Q: What does r²SCAN+rVV10 give for orthorhombic TlAgTeO3 (Iba2, orthorhombic)?
A: The magnetic moment per formula unit is 0.00 μB.

Q: What does r²SCAN+rVV10 give for monoclinic Ca3Pb2SnTe6 (C2/m, monoclinic)?
A: The magnetic moment per formula unit is 0.00 μB.

Task: estimate the r²SCAN+rVV10 result for orthorhombic ferric niobate (F222, orthorhombic).
Answer: magnetic moment per formula unit 0.00 μB

Q: What does r²SCAN+rVV10 give for Ca2AgGaTe4 (I-42m)?
A: The magnetic moment per formula unit is 0.00 μB.

Task: estimate the TASK result for CsRbPuO2Br4 (Cm) (remark: another spin order may be lower).
Answer: magnetic moment per formula unit 2.00 μB

Task: estimate the r²SCAN+D4 result for orthorhombic silicon(II) sulfide (Cmcm, orthorhombic).
Answer: magnetic moment per formula unit 0.00 μB

Q: What does r²SCAN+rVV10 give for Tm2Hg (I4/mmm) (remark: 4f moments left out)?
A: The magnetic moment per formula unit is 1.2 μB.

Q: What does DFT (r2SCAN) give for orthorhombic Sc4ZrAu5 (Pmmm, orthorhombic)?
A: The magnetic moment per formula unit is 0.79 μB.

Task: estimate the DFT (r2SCAN) result for orthorhombic zirconium(IV) oxide (Pbcn, orthorhombic).
Answer: magnetic moment per formula unit 0.00 μB

Task: estimate the DFT (PBE) result for hexagonal ThRu3B2 (P6/mmm, hexagonal).
Answer: magnetic moment per formula unit 0.00 μB

Q: What does r²SCAN+rVV10 give for triclinic CsBa20O20 (P1, triclinic) (remark: the magnetic order is undecided)?
A: The magnetic moment per formula unit is 1.00 μB.

Task: estimate the DFT (r2SCAN) result for orthorhombic SrCaMn2O6 (Pmn2_1, orthorhombic).
Answer: magnetic moment per formula unit 0.00 μB

Q: What does DFT (r2SCAN) give for monoclinic MnFeNi4 (C2/m, monoclinic)?
A: The magnetic moment per formula unit is 9.07 μB.

Task: estimate the r²SCAN+U result for Ba2Ga2Ti4O13 (C2/m).
Answer: magnetic moment per formula unit 0.00 μB

Task: estimate the r²SCAN+rVV10 result for monoclinic Ag2NOF7 (C2, monoclinic).
Answer: magnetic moment per formula unit 0.00 μB

Task: estimate the DFT (r2SCAN) result for rhombohedral Hg3Zn4 (R-3m, rhombohedral).
Answer: magnetic moment per formula unit 0.00 μB

Task: estimate the hybrid DFT (HSE06) result for triclinic K2Be(SO4)2 (P1, triclinic).
Answer: magnetic moment per formula unit 0.00 μB

Q: What does DFT (r2SCAN) give for cubic LiPt2 (Fd-3m, cubic)?
A: The magnetic moment per formula unit is 0.00 μB.

Q: What does DFT (r2SCAN) give for monoclinic LuTiSi2O7 (C2/c, monoclinic) (remark: another spin order may be lower)?
A: The magnetic moment per formula unit is 1.00 μB.

Q: What does r²SCAN+U give for Ba3CrO5 (I4/mcm)?
A: The magnetic moment per formula unit is 0.00 μB.

Task: estimate the r²SCAN+SOC result for rock-salt chromium monocarbide (remark: other calculations of this phase find no net moment).
Answer: magnetic moment per formula unit 1.89 μB

Task: estimate the DFT (PBEsol) result for Gd3MgCd12 (P-6m2) (remark: another spin order may be lower).
Answer: magnetic moment per formula unit 22.00 μB

Task: estimate the DFT (r2SCAN) result for tetragonal Y2RuPd (P4/mmm, tetragonal).
Answer: magnetic moment per formula unit 0.00 μB

Task: estimate the r²SCAN+U result for monoclinic Ba16Mn7ZrO32 (C2/m, monoclinic) (remark: the magnetic order is undecided).
Answer: magnetic moment per formula unit 3.00 μB